With PBEsol, we obtain for Ru2TiWC4 (Pmm2) a unit cell volume (Z = 1) of 78.59 Å³ and a volume per atom of 9.823 Å³.
Calculations on Heusler SnFeRu2 with r²SCAN yield a unit cell volume of 236.5 Å³, a number of formula units Z of 4 and a volume per atom of 14.78 Å³.
Calculations on NbS2 (P63/mmc) with rVV10 yield a volume of the conventional unit cell (Z = 4) of 236.8 Å³ and a volume per atom of 19.73 Å³.
With optB88-vdW, we obtain for WMoS2Se2 (P3m1) a unit cell volume of 119.9 Å³ and a number of formula units Z of 1.